Calculated properties

compound; space group; case; functional; remark; result
Mg2AgGaTe4; I-42m; -; GGA-PBEsol; -; volume per atom 31.6 Å^3/atom
La in place of Si at the interface of SiO2 on Si(001), graded model; -; 0.42×10¹⁴ per cm²; r²SCAN; "a nearly equal site gives another shift; an idealized interface; this method failed its lab check"; E_seg (from bulk Si) -2.55 eV